Calculated properties

We ran PBEsol on SrCa2As2 (P-3m1) (-1.2% biaxial strain in the (0001) plane) (remark: doubtful: two programs disagree under PBEsol) and found that its refractive index difference n_e − n_o is 0.097.